First-principles data

Crystal & Symmetry & Case & Method & Remark & Result \\
\hline
IrNi3Cu2 & P-3m1 & - & r2SCAN+rVV10 & - & formation energy 0.06 eV per atom \\
CaCuSbSe3 & P21/m & - & HSE06 & - & calculated least direct gap 1.45 eV; calculated band gap with spin-orbit coupling 1.30 eV; calculated least direct gap with spin-orbit coupling 1.33 eV \\
CaCr2O4 & Cmcm & - & r2SCAN+U & - & hole mass (along a) 4.8 m_e; hole mass (along c) 7.2 m_e; hole mass (along b) 8.1 m_e \\
CaRh2Sn & P4/mmm & - & r²SCAN & - & colour CIELAB (L*) 81; colour CIELAB (a*) -6; colour CIELAB (b*) 11; colour CIELAB (C*) 13 \\
I4/mmm Sr2ZnN2 (001) covered by Pnma NiSi (001) & - & - & r2SCAN+rVV10 & - & shortest distance across 1.73 Å; interface dipole 3.31 eV \\
CsYZnCl6 & P312 & - & r2SCAN+rVV10 & - & mean Bader charge (Cs) 0.90 e; mean Bader charge (Y) 2.19 e; mean Bader charge (Zn) 1.24 e; mean Bader charge (Cl) -0.72 e \\
Ca4NiO5 & Pmc21 & - & HSE06 & - & volume 12.8 Å³ per atom \\
Ba2CuAuP2 & P-6m2 & - & r2SCAN+rVV10 & - & absorption of a small sphere in water (400 to 700 nm) 13 μm²/μm³; absorption of a small sphere in water (700 to 1350 nm) 1.9 μm²/μm³ \\
β-Si3N4 & - & O–Si complex (ON–SiN) & HSE06 & - & binding energy (positive if they attract) (Fermi level at the valence band's top) -0.90 eV; binding energy (positive if they attract) (Fermi level at mid-gap) 0.04 eV \\
V6PdSb & Pm-3 & Pt on the Pd site (Pt_Pd), 1 in 4 & PBEsol+DMFT & - & largest lasting moment of a d shell in the paramagnet 0.429 μB; largest instantaneous moment of a d shell 1.952 μB \\
ErOsB4 & Pbam & - & r²SCAN & metallic, and in good metals electrons carry most of the heat & bulk over shear modulus 1.28; longitudinal sound speed 6.81 km/s; transverse sound speed 4.21 km/s; mean sound speed 4.65 km/s; Debye temperature 641 K; minimum lattice thermal conductivity 1.8 W/(m K) \\
SrPdAu4In & I-4m2 & - & r²SCAN & - & volume 20.2 Å³ per atom \\
Tl2TiO5 & Pnma & - & HSE06+D3 & - & formation energy -1.62 eV per atom \\
P63mc AlN (11-20) covered by P63/mmc PtSb (10-10) & - & - & r2SCAN+rVV10 & this method failed a lab check: work of separation & work of separation 1.05 J/m² \\
KAsO3 & R-3 & - & PBEsol & - & shear modulus (Hill average) 46.79 GPa; Young's modulus (Hill average) 117.8 GPa; elastic constant C11 210.0 GPa; elastic constant C12 81.97 GPa; elastic constant C13 26.23 GPa \\
CsCoSbCl6 & P312 & - & r2SCAN+U+rVV10 & - & effective density of valence states at 300 K 1.2e+21 per cm³; distance to the next valence band of its spin 0.86 eV; distance to the valence top of the other spin 0.08 eV \\
Sc6Rh5Pt & Cmmm & - & r²SCAN & - & formation energy -1.11 eV per atom \\
K2Ga2Sn & I4/mmm & - & r²SCAN & - & interband ε2 (3 eV) 14; interband ε2 (5 eV) 4.5 \\
Co2MnAl & P4/mmm & - & optB88-vdW & - & volume 11.5 Å³ per atom \\
Y2Cu3 & Cmcm & - & r²SCAN & - & mean Bader charge (Y) 1.59 e; mean Bader charge (Cu) -1.06 e \\
cubic struvite analogue CsMgAsO4·6H2O & - & hole transport & r2SCAN with spin–orbit coupling & The holes are so heavy that they may hop rather than move in bands, which the calculation assumes & Seebeck coefficient at 900 K (doping 1e+18 per cm³) 844 μV/K; Seebeck coefficient at 900 K (doping 1e+19 per cm³) 645 μV/K; Seebeck coefficient at 900 K (doping 1e+20 per cm³) 446 μV/K; Seebeck coefficient at 900 K (doping 1e+21 per cm³) 246 μV/K \\
Pm-3n Nb3Sn(111) on P-62m CaAgAs(10-10) & - & - & r2SCAN+rVV10 & this method failed a lab check: work of separation & work of separation 2.62 J/m² \\
MgMn3Se4 & Pmn21 & at 300 K & r2SCAN+rVV10 & - & lattice thermal conductivity within one 100 nm grain (a) 3.8 W/(m K); lattice thermal conductivity within one 100 nm grain (b) 3.6 W/(m K); lattice thermal conductivity within one 100 nm grain (c) 4.0 W/(m K) \\
SnS/In2Se3-tet vdW heterojunction & - & - & r2SCAN+rVV10 with HSE06 band edges & - & electron barrier from the lower sheet into the upper 1.00 eV \\